α-MnS; DFT (r2SCAN); magnetic moment per atom: 0.00 μB per atom
rock-salt CrN; r²SCANh (remark: in its own antiferromagnetic order); magnetic moment per atom: 0.00 μB per atom
MnIrO4 in P2/m, +2% biaxial strain in the (100) plane, other dimensions held; DFT (LDA); magnetic moment per atom: 0.39 μB per atom
Mn3Sr4O8Cl2 in I4/mmm; r²SCAN+U+rVV10; magnetic moment per atom: 0.00 μB per atom
AlYC in Cmcm; vdW-DF-cx; magnetic moment per atom: 0.00 μB per atom
RhSrBaO4 in I4mm; DFT (r2SCAN); magnetic moment per atom: 0.15 μB per atom
Cu3TcBr2F6 in C2/m; DFT (r2SCAN); magnetic moment per atom: 0.17 μB per atom
Al9Rh8Ti13 in R3m; DFT (r2SCAN); magnetic moment per atom: 0.01 μB per atom
Mo2TaO6 in P4_2/mnm; DFT (r2SCAN); magnetic moment per atom: 0.00 μB per atom
NpU2K3O9 in P-3m1; r²SCAN+U; magnetic moment per atom: 0.00 μB per atom
CrMnCsF6 in P312; r²SCAN+U; magnetic moment per atom: 0.89 μB per atom
Cu3Rh4Ge in I4/mmm; DFT (r2SCAN); magnetic moment per atom: 0.22 μB per atom